hexagonal Sr<sub>2</sub>Pd<sub>3</sub>Cu (#194) / r²SCAN / E<sub>form</sub> -0.51 eV atom⁻¹
rhombohedral Hf<sub>2</sub>PdTe<sub>3</sub>Se<sub>3</sub> (#146) / r2SCAN+rVV10 / wavenumber of the lowest-lying optical phonon at the Brillouin zone centre (negative if imaginary) 54.51 1/cm
FeB-type hafnium monoboride / PBEsol / G 171 GPa / modulus of elasticity 403 GPa
La4Ti5Si4O22 (C2/m) / r2SCAN+U / E<sub>hull</sub> 0.0 meV per atom / mass per unit volume 4.89 g/cm³
Sc4AsTe3 (Cmmm) / r²SCAN / V<sub>zz</sub> at the As nucleus -1.05 ×10²¹ V/m² / η of the EFG at As 0.30 / size of the As NMR quadrupolar coupling C<sub>Q</sub> 7.88 MHz / highest ν<sub>NQR</sub>(As) 4.00 MHz
YCoNiGe2 (I-4m2) / r²SCAN (remark: metallic, and in good metals electrons carry most of the heat) / Pugh's ratio B/G 1.75 / compressional wave velocity 5.51 km s⁻¹ / v<sub>t</sub> 3.14 km s⁻¹ / mean sound speed 3.49 km s⁻¹ / T<sub>Debye</sub> 413 K / κ<sub>L</sub>,min 1.0 W/m-K
monoclinic Sr<sub>2</sub>SO<sub>3</sub> (#5) / the learned potential PET-MAD, at its own relaxed structure and not DFT's / V<sub>0</sub> (MLIP-relaxed structure) 18.04 Å3/atom / E<sub>f</sub> (MLIP energies, MLIP-relaxed geometries) -2.474 eV atom⁻¹ / formation energy with respect to competing phases, with relaxations and energies from the same ML interatomic potential 155 meV per atom
tetragonal zirconium germanate (#141) / r²SCAN / average phonon frequency of the Zr atoms 228 1/cm / average phonon frequency of the Ge atoms 312 1/cm / average phonon frequency of the O atoms 470 1/cm